At the r2SCAN level, LaPd5Sn2 [Immm] shows a formation energy relative to the convex hull of 79 meV/atom, a cohesive energy (E<sub>coh</sub>) of 4.52 eV per atom, a DOS at E<sub>F</sub> of 0.49 per eV per atom, a bare Sommerfeld coefficient of 9.20 mJ/(mol K²), a crystal density of 9.55 g/cm3 and a heat of formation with spin-orbit effects included of -0.644 eV per atom. According to r2SCAN, orthorhombic calcium platinum copper arsenide Ca<sub>3</sub>Pt<sub>3</sub>CuAs<sub>4</sub> [#47] has a formation energy relative to the convex hull of 53 meV/atom, a cohesive energy (E<sub>coh</sub>) of 4.46 eV per atom, a DOS at E<sub>F</sub> of 0.23 per eV per atom, a bare Sommerfeld coefficient of 6.1 mJ/(mol K²), a crystal density of 8.21 g/cm3 and a heat of formation with spin-orbit effects included of -0.926 eV per atom. At the r2SCAN level, CaCu2Si2 [P4/nmm] shows a formation energy relative to the convex hull of 61 meV/atom, a cohesive energy (E<sub>coh</sub>) of 4.21 eV per atom, a DOS at E<sub>F</sub> of 0.33 per eV per atom, a bare Sommerfeld coefficient of 3.90 mJ/(mol K²) and a crystal density of 4.65 g/cm3. According to r2SCAN, monoclinic scandium rhodium arsenide Sc<sub>3</sub>Rh<sub>7</sub>As<sub>4</sub> [#12] has a formation energy relative to the convex hull of 1 meV/atom, a cohesive energy (E<sub>coh</sub>) of 5.33 eV per atom, a DOS at E<sub>F</sub> of 0.57 per eV per atom, a bare Sommerfeld coefficient of 18.8 mJ/(mol K²) and a crystal density of 8.68 g/cm3. At the r2SCAN level, orthorhombic Zr-Rh-Cu compound Zr<sub>6</sub>RhCu<sub>5</sub> [#65] shows a formation energy relative to the convex hull of 57 meV/atom, a cohesive energy (E<sub>coh</sub>) of 5.15 eV per atom, a DOS at E<sub>F</sub> of 0.76 per eV per atom, a bare Sommerfeld coefficient of 21.4 mJ/(mol K²) and a crystal density of 7.72 g/cm3. At the r2SCAN level, FeIr2Pt [P2/m] shows a formation energy relative to the convex hull of 51 meV/atom, a cohesive energy (E<sub>coh</sub>) of 6.28 eV per atom, a DOS at E<sub>F</sub> of 0.73 per eV per atom, a bare Sommerfeld coefficient of 6.88 mJ/(mol K²), a crystal density of 18.73 g/cm3 and a heat of formation with spin-orbit effects included of -0.127 eV per atom. At the r2SCAN level, orthorhombic zirconium tantalum arsenide ZrTaAs [#62] shows a formation energy relative to the convex hull of 0.0 meV/atom, a cohesive energy (E<sub>coh</sub>) of 6.40 eV per atom, a DOS at E<sub>F</sub> of 0.45 per eV per atom, a bare Sommerfeld coefficient of 3.15 mJ/(mol K²), a crystal density of 10.59 g/cm3 and a heat of formation with spin-orbit effects included of -0.897 eV per atom. According to r2SCAN, hexagonal Sr-Y-In compound SrY<sub>5</sub>In<sub>3</sub> [#193] has a formation energy relative to the convex hull of 40 meV/atom, a cohesive energy (E<sub>coh</sub>) of 3.74 eV per atom, a DOS at E<sub>F</sub> of 0.44 per eV per atom, a bare Sommerfeld coefficient of 9.27 mJ/(mol K²) and a crystal density of 5.49 g/cm3.